{"compound": "CsMgH3", "space_group": "R-3m", "system": "magnesium vacancy, Wyckoff position 6c at (0, 0, 0.38), chemical potentials set by the host's decomposition phases", "method": "r²SCAN with HSE06 band edges", "ΔE_f(q = +2) with the Fermi energy at the VBM [eV]": -1.38, "ΔE_f(q = +1) with the Fermi energy at the VBM [eV]": 1.23, "ΔE_f(q = 0) with the Fermi energy at the VBM [eV]": 2.08, "ΔE_f(q = -2) with the Fermi energy at the VBM [eV]": 7.55}
{"compound": "NbV2P", "space_group": "Cmcm", "method": "r²SCAN", "ΔE_f [eV per atom]": -0.8}